Simulation summary

When a F-for-O substitution (FO) (site 4 of 4) in W₂GaCuO₈ (P2, #3) (1/16 substitution) is calculated with DFT-PBEsol, the net spin magnetic moment per cell is 0.973 μB and the max. atomic spin moment ms is 0.265 μB. We ran DFT-PBEsol on neutral Sn on the Te site (SnTe) in SnPbTe₂ (R3̄m, #166) (calculated in a cell of 28 atoms) (remark: doubtful) and found that its net spin magnetic moment per cell is 0.070 μB. When Al substituting for Si (site 2 of 2) in GeSi3O8 (P-4) (1 in 6) is calculated with DFT-PBE, the net spin magnetic moment per cell is 1 μB and the max. atomic spin moment ms is 0.135 μB. We ran LAK on N substituting for O in calcite-type ScBO3 (R-3c) (16.7% N) and found that its net spin magnetic moment per cell is 1 μB and its max. atomic spin moment ms is 0.587 μB. When an As-for-Te substitution (AsTe) (site 2 of 4) in a sheet of BiSbSeTe₂ (1/8 substitution) is calculated with DFT-PBE (remark: doubtful), the net spin magnetic moment per cell is 1 μB. When a neutral Si vacancy in VNiSi (F-43m) (24-atom cell) is calculated with DFT-PBEsol, the net spin magnetic moment per cell is 2.371 μB and the max. atomic spin moment ms is 0.703 μB. When a Zn-for-Al substitution (ZnAl) (site 1 of 3) in AlGaN₂ (Cm, #8) (1/9 substitution) is calculated with DFT-PBE (remark: doubtful), the net spin magnetic moment per cell is 0.380 μB and the max. atomic spin moment ms is 0.028 μB. We ran r2SCAN+rVV10 on a Sc-for-Mo substitution (ScMo) in MoWS₂Se₂ (P6̄m2, #187) (1/4 substitution) (remark: doubtful: the moment doesn't fit the electron count, so bands are partly filled on this k-mesh) and found that its net spin magnetic moment per cell is 0.771 μB and its max. atomic spin moment ms is 0.183 μB. We ran DFT-PBE on a neutral As vacancy (next to 3 Ga and 1 In) in InGaPAs (P3m1) (32-atom cell) (remark: doubtful) and found that its net spin magnetic moment per cell is 0.317 μB and its max. atomic spin moment ms is 0.027 μB. When the neutral As vacancy (VAs) in chalcopyrite SnMgAs₂ (calculated in a cell of 32 atoms) is calculated with DFT-r2SCAN (remark: doubtful), the net spin magnetic moment per cell is 0.997 μB. When an O-for-F substitution (OF) in lithium hexafluoroferrate (P3̄1m, #162) (with 5.56% oxygen) is calculated with DFT-PBE, the net spin magnetic moment per cell is 14 μB and the max. atomic spin moment ms is 3.604 μB. When the neutral P vacancy (VP) (site 1 of 6) in GaInP₂ (P3m1, #156) (calculated in a cell of 36 atoms) is calculated with DFT-PBE (remark: doubtful), the net spin magnetic moment per cell is 0.384 μB and the max. atomic spin moment ms is 0.027 μB. We ran DFT-r2SCAN on the neutral K vacancy (VK) (site 1 of 2) in Nb₂TaK₃O₉ (Amm2, #38) (calculated in a cell of 30 atoms) (remark: doubtful: the moment doesn't fit the electron count, so bands are partly filled on this k-mesh) and found that its net spin magnetic moment per cell is 0.519 μB and its max. atomic spin moment ms is 0.040 μB. We ran LAK on C substituting for N (site 2 of 8) in GeSi2N4 (Pm) (12.5% C) (remark: doubtful) and found that its net spin magnetic moment per cell is 0.111 μB and its max. atomic spin moment ms is 0.050 μB. When Hg substituting for In in MgInAlO4 (Imma) (1 in 4) is calculated with DFT-r2SCAN, the net spin magnetic moment per cell is 0.999 μB and the max. atomic spin moment ms is 0.169 μB. We ran WC on the neutral Mg vacancy (VMg) in antifluorite magnesium germanide (calculated in a cell of 24 atoms) (remark: doubtful) and found that its net spin magnetic moment per cell is 0.193 μB and its max. atomic spin moment ms is 0.024 μB. We ran LAK on Ni at a substitutional site (NiPt) in platinum (with 12.5% nickel) (remark: doubtful) and found that its net spin magnetic moment per cell is 4.117 μB. When an Al-for-Si substitution (AlSi) (site 1 of 2) in magnesium metasilicate (Imm2, #44) (with 16.7% aluminum) is calculated with B3LYP (remark: doubtful), the net spin magnetic moment per cell is 0.500 μB and the max. atomic spin moment ms is 0.085 μB. When a Ru-for-Ga substitution (RuGa) (site 1 of 2) in AlGa₂In₂P₅ (Cm, #8) (1/6 substitution) is calculated with r2SCAN0, the net spin magnetic moment per cell is 1 μB and the max. atomic spin moment ms is 0.690 μB. We ran DFT-PBE on a Cl-for-O substitution (ClO) (next to 2 Ta) in NbTaK₂O₆ (P4/mmm, #123) (with 8.33% chlorine) (remark: doubtful) and found that its net spin magnetic moment per cell is 0.065 μB and its max. atomic spin moment ms is 0.016 μB. We ran DFT-PBEsol on a Sn-for-Bi substitution (SnBi) in half-Heusler BiPtGd (1/8 substitution) (remark: doubtful) and found that its net spin magnetic moment per cell is 56.33 μB and its max. atomic spin moment ms is 6.824 μB. We ran PBEsol+U on a Bi-for-Ti substitution (BiTi) in titanium orthosilicate (C2, #5) (1/6 substitution) and found that its net spin magnetic moment per cell is 1 μB and its max. atomic spin moment ms is 0.275 μB. We ran DFT-HSE06 on Li substituting for Zn in K4ZnAsP (R3m) (1 in 4) (remark: doubtful) and found that its net spin magnetic moment per cell is 1 μB. We ran DFT-PBE on a F-for-O substitution (FO) (next to 2 Zr) in HZO (P4̄m2, #115) (with 6.25% fluorine) (remark: doubtful) and found that its net spin magnetic moment per cell is 0.969 μB.